Simulation summary

Compound; Space group; System; Method; Result
scandium tantalum boride (ScTaB4); #191; -; G0W0 from r²SCAN; "lifetime of electrons at 2 eV by G0W0 19.7 fs; inelastic mean free path of electrons at 2 eV by G0W0 12.0 nm; inelastic mean free path of electrons at 5 eV by G0W0 1.5 nm; lifetime of holes at 2 eV by G0W0 19.1 fs; inelastic mean free path of holes at 2 eV by G0W0 11.2 nm"
intermetallic Sc4Ru2PdGa; #166; -; r2SCAN; "wavelength (dip in reflectance) 450 nm; reflectance (dip in reflectance) 41 %"
Ca3N2; R-3c; Si on N's site; r²SCAN with HSE06 band edges; "unpaired electrons (charge +1) 2; unpaired electrons (charge 0) 1; unpaired electrons (charge -1) 0.00"
intermetallic SrScSn; #129; -; HSE06; calculated band gap 0.0 eV
NiRhPt2; Cmmm; -; r2SCAN; formation energy -0.1 eV per atom
CuAu-I ordered InGaAs2; -; n-type carriers; HSE06 + SOC; "Seebeck coefficient at 600 K (doping 1e+18 per cm³) -204 μV/K; Seebeck coefficient at 600 K (doping 1e+19 per cm³) -76 μV/K"
Ti2CuGa; P4/mmm; -; r2SCAN; "plasma frequency 4.71 eV; rms Fermi velocity 5.05 ×10⁵ m/s; resistivity times mean free path 11.7 ×10⁻¹⁶ Ω m²; lowest plasma frequency 3.72 eV; highest plasma frequency 5.13 eV; resistivity times mean free path along best axis 10.0 ×10⁻¹⁶ Ω m²"
Ga2BAs2Sb; Imm2; (100) surface, 7.8 Å film; HSEsol+SOC; calculated band gap 1.1 eV
ytterbium vanadium oxide (YbV2O6); #12; -; r²SCAN+U; "mean Bader charge (Yb) 2.10 e; mean Bader charge (V) 2.31 e; mean Bader charge (O) -1.12 e"
InTeI; P21/c; -; r²SCAN+rVV10; "vibrational free energy (50 K) 15 meV/atom; vibrational free energy (100 K) 5 meV/atom; vibrational free energy (200 K) -30 meV/atom; vibrational free energy (298 K) -77 meV/atom; vibrational free energy (600 K) -264 meV/atom; vibrational free energy (1000 K) -573 meV/atom"
barium strontium silicide (Ba3SrSi8); #164; -; PET-MAD-S 1.6 (machine-learned potential); elastic Debye temperature 318.0 K
Y3GeS2; #164; -; r2SCAN; "mean Bader charge (Y) 1.76 e; mean Bader charge (Ge) -2.06 e; mean Bader charge (S) -1.61 e"
Ag2BeSiS4(110) surface; #82; a half layer of AgBe termination above S, from the bulk band edges; HSE06; surface electron affinity 3.1 eV
Ni2ZnGe; Fm-3m; spin-orbit: if heavy; r²SCAN with the coupling to phonons; Sommerfeld coefficient γ in r2SCAN, with any correction for spin-orbit coupling 6.66 mJ/(mol K²)
GeSi7; #55; -; HSE06; calculated band gap 1.3 eV
Li2PrDyO2Se2; P4mm; -; r2SCAN; "distance to the next conduction band 0.31 eV; hole mass 0.78 m_e; hole density of states mass 3.8 m_e; effective density of valence states at 300 K 1.9e+20 per cm³"